First-principles data

Crystal	Space group	System	Method	Remark	Result
amorphous Si20.1B8.3Ge6.2O65.3	-	-	r2SCAN+rVV10	a learned potential made the glass; the cells have voids	harmonic cV at 500 K 0.899 J/g·K; harmonic cV at 600 K 0.960 J/g·K
SrGe2P2	No. 105	Si-for-P substitution, at the defect's most favorable μ limit	r2SCAN with HSE06 band edges	-	defect formation energy ΔHD,q (q = 0, EF = EV) 2.12 eV; defect formation energy ΔHD,q (q = -1, EF = EV) 2.47 eV
α-Al2O3	-	pair made of a N-for-O substitution and a Ca-for-Al substitution	r2SCAN meta-GGA	the host may rearrange around Ca_Al–N_O(+2)	(2+/0) level relative to the valence band maximum 1.12 eV
KAgHfS3	No. 11	-	HSE06 hybrid DFT	-	calculated direct band gap 1.87 eV; calculated energy gap including spin-orbit interaction 1.82 eV; calculated smallest direct gap including spin–orbit coupling (SOC) 1.87 eV
Ti3CuGa2	No. 65	-	r2SCAN meta-GGA	-	density of electronic states at εF 0.44 per eV per atom
cuprite (Cu2O)	-	pair made of a vacancy on the O sublattice and a N-for-O substitution	r2SCAN meta-GGA	-	acceptor ionization energy (0/−) 0.15 eV
double perovskite Ca2ScNbO6	-	temperature: 600 K	r2SCAN meta-GGA	-	lattice contribution to the thermal conductivity along a within one grain of size 100 nm 2.6 W m⁻¹ K⁻¹; phonon thermal conductivity in the b direction inside one 100 nm grain 2.5 W m⁻¹ K⁻¹; lattice thermal conductivity along the c axis within a single 100 nm grain 2.6 W m⁻¹ K⁻¹
Cs2U2NpSe6	No. 12	-	r2SCAN+rVV10	-	ΔHf -1.7 eV per atom